[r2SCAN] triclinic TlPr2MnTe5 (P1, triclinic): cell volume per atom = 33.8 Å3/atom
[r2SCAN] Mg2Rh5AlSi2 (P4/mbm): cell volume per atom = 14.5 Å3/atom
[r2SCAN] tetragonal Pt4Si (P4/nmm, tetragonal): cell volume per atom = 15.4 Å3/atom
[r2SCAN] cubic Sc6GaAl (Pm-3, cubic): cell volume per atom = 21.4 Å3/atom